{"formula": "Ba3 Fe2 O9 Sn1", "sg": "P-3m1, no. 164", "xc": "r2SCAN+U", "volume of the unit cell [Å³]": 195.2, "number of atoms in the cell": 15}
{"formula": "Ga(OH)F2", "sg": "C2/c", "xc": "r²SCAN", "volume of the unit cell [Å³]": 183.0, "number of atoms in the cell": 20, "volume per atom [Å³]": 9.150}
{"formula": "Ni2CuSb", "sg": "I4/mmm", "xc": "r²SCAN", "volume of the unit cell [Å³]": 104.0, "number of atoms in the cell": 8}
{"formula": "Bi1 Ga1 O3", "sg": "Cm, no. 8", "xc": "TM", "volume of the unit cell (10 atoms) [Å³]": 128.5}
{"formula": "metallic silver", "sg": "Fm-3m, no. 225", "xc": "CHGNet 0.3.0 (machine-learned potential)", "volume of the unit cell [Å³]": 71.94, "number of atoms in the cell": 4}
{"formula": "Zr2Ir3Pt3B2", "sg": "P4mm", "xc": "r²SCAN", "volume of the unit cell [Å³]": 148.8, "number of formula units Z": 1, "volume per atom [Å³]": 14.88}
{"formula": "Ge1 Si1 Ta1", "sg": "I4mm, no. 107", "xc": "r²SCAN", "volume of the unit cell [Å³]": 91.80, "number of atoms in the cell": 6}
{"formula": "Co5 Cu4 Ge2 Sb1", "sg": "P3m1, no. 156", "xc": "GGA-PBEsol", "volume of the unit cell (Z = 1) [Å³]": 144.2}
{"formula": "Ir3 La1", "sg": "R-3m, no. 166", "xc": "PET-OMat (a learned potential that was trained on PBE), at its own relaxed structure and not DFT's", "volume of the unit cell (hexagonal axes, Z = 9) [Å³]": 676.8, "volume per atom [Å³]": 18.80}
{"formula": "Al1 Co4 Ni3", "sg": "P4/mmm, no. 123", "xc": "GGA-PBEsol", "volume of the unit cell (8 atoms) [Å³]": 85.43, "volume per atom [Å³]": 10.68}
{"formula": "hafnium(IV) silicate", "sg": "C2, no. 5", "xc": "GGA-PBE", "volume of the unit cell (Z = 4) [Å³]": 559.4}
{"formula": "LiNiH", "sg": "P4/mmm", "xc": "r²SCAN", "volume of the unit cell [Å³]": 24.24, "number of atoms in the cell": 3}
{"formula": "Al1 Cd1 Na1 S1 Se3 Zn1", "sg": "P1, no. 1", "xc": "MACE-MPA-0 (machine-learned potential)", "volume of the unit cell [Å³]": 207.6, "number of formula units Z": 1}
{"formula": "H1 I1 Na2", "sg": "P4/mmm, no. 123", "xc": "PBEsol+D3", "volume of the unit cell (4 atoms) [Å³]": 104.3}
{"formula": "Au1 P2 Zr1", "sg": "P4/nmm, no. 129", "xc": "MS-B86bl", "volume of the unit cell [Å³]": 135.0, "number of formula units Z": 2}
{"formula": "Al1 As1 Ga3 N3", "sg": "Cm, no. 8", "xc": "GGA-PBEsol", "volume of the unit cell (16 atoms) [Å³]": 218.1}